Task: estimate the r2SCAN+SOC result for electrons as charge carriers in As1 S2 Te1 [P1, no. 1] (remark: The undoped crystal's own electrons and holes change the coefficient by 10 μV/K or more up to 10¹⁸ per cm³ at 900 K, and the second set's often at heavier doping and lower temperature too. Those values hang on the gap, and on giving electrons and holes the same relaxation time. r2SCAN usually makes a gap too narrow. HSE06 gives these bands a gap of 1.45 eV).
Answer: Seebeck coefficient at 300 K and a carrier concentration of 1e+18 cm⁻³ -487 uV/K, Seebeck coefficient at 300 K and a carrier concentration of 1e+19 cm⁻³ -292 uV/K, Seebeck coefficient at 300 K and a carrier concentration of 1e+20 cm⁻³ -122 uV/K and Seebeck coefficient at 300 K and a carrier concentration of 1e+21 cm⁻³ -26 uV/K